DFT results

compound	space group	method	result
lithium tantalum niobium selenide Li$_{2}$TaNbSe$_{6}$	R3, No. 146	PW91	unit cell volume (hexagonal axes) 674.1 Å³; number of atoms in the cell 30; volume per atom 22.47 Å³
AsN	P213	r2SCAN meta-GGA	unit cell volume 110.7 Å³; number of formula units Z 4